When Cu2Ga2HfSnO8 (Imm2, no. 44) is calculated with r2SCAN, the unit cell volume is 324.1 Å³ and the number of atoms in the cell is 28.
We ran optPBE-vdW on ordered CdS0.25Te0.375Se0.375 (P1, no. 1) and found that its cell volume is 502.5 Å³ and its number of atoms in the cell is 16.
When alane (R-3c, no. 167) is calculated with vdW-DF2, the volume of the conventional unit cell (hexagonal axes) is 223.0 Å³ and the number of formula units Z is 6.
We ran PET-OMat-S (machine-learned potential) on Mg2AlNbS6 (R3, no. 146) and found that its cell volume V (hexagonal axes) is 614.7 Å³, its number of formula units Z is 3 and its volume per atom is 20.49 Å³.
When ZnGa2SeS3 (P1, no. 1) is calculated with r2SCAN, the cell volume V (Z = 1) is 152.4 Å³.
We ran r²SCAN+U+rVV10 on ordered K0.5Na0.5MnO2 (P21/m, no. 11) and found that its conventional cell volume (16 atoms) is 192.0 Å³.
We ran r2SCAN on tantala (I-4m2, no. 119) and found that its unit cell volume (Z = 4) is 388.9 Å³.
We ran rev-vdW-DF2 on HfSnS2Se2 (P3m1) and found that its conventional cell volume (6 atoms) is 144.7 Å³.
We ran r2SCAN on YbNiC2 (Amm2, no. 38) and found that its unit cell volume (Z = 2) is 95.36 Å³ and its volume per atom is 11.92 Å³.
We ran PBE on Suzuki-type Li6MgCl8 (Fm-3m, no. 225) and found that its unit-cell volume (60 atoms) is 1107 Å³.
We ran r2SCAN on Ba3Mg2In4 (C2/m, no. 12) and found that its cell volume V (18 atoms) is 626.2 Å³.
When BaHg (Pm-3m, no. 221) is calculated with PBEsol, the volume of the conventional unit cell is 68.09 Å³, the number of formula units Z is 1 and the volume per atom is 34.04 Å³.
When Cs2LiLaI6 (Fm-3m) is calculated with PET-OMAD-S (machine-learned potential), the unit cell volume is 1707 Å³ and the number of atoms in the cell is 40.
We ran Stillinger-Weber (force field) on Cd2Zn3S5 (Cm, no. 8) and found that its volume of the unit cell is 433.6 Å³ and its number of formula units Z is 2.
When CsB2F7 (Pc, no. 7) is calculated with r²SCAN0, the volume of the conventional unit cell is 334.2 Å³ and the number of formula units Z is 2.
We ran r2SCAN on NaSb3F10 (P63, no. 173) and found that its conventional cell volume is 447.7 Å³, its number of atoms in the cell is 28 and its volume per atom is 15.99 Å³.
We ran PBEsol on AuAlS2 (P3m1) and found that its cell volume is 70.84 Å³ and its number of atoms in the cell is 4.
When cubic cesium zirconium iodide is calculated with MACE-MPA-0 (machine-learned potential), the unit cell volume is 1742 Å³ and the number of atoms in the cell is 36.
We ran r²SCAN+rVV10 on Sr11Sb10 (Immm, no. 71) and found that its cell volume is 2856 Å³ and its number of formula units Z is 4.
When ordered BaHf0.0625Zr0.1875Ti0.75O3 (I4mm, no. 107) is calculated with HSE06, the unit cell volume is 2117 Å³ and the number of atoms in the cell is 160.
When Ba7Sc3N2 (I4/mmm) is calculated with PBEsol, the cell volume is 914.7 Å³, the number of formula units Z is 2 and the volume per atom is 38.11 Å³.
We ran PBE on ordered GaAs0.2Sb0.8 (P4/mmm, no. 123) and found that its unit-cell volume (10 atoms) is 232.2 Å³.
When NaAg(CN)2 (C2/m, no. 12) is calculated with r2SCAN, the conventional cell volume (12 atoms) is 205.8 Å³.
We ran r2SCAN on Nb2CoSi2 (C2/m, no. 12) and found that its unit cell volume is 281.9 Å³ and its number of formula units Z is 4.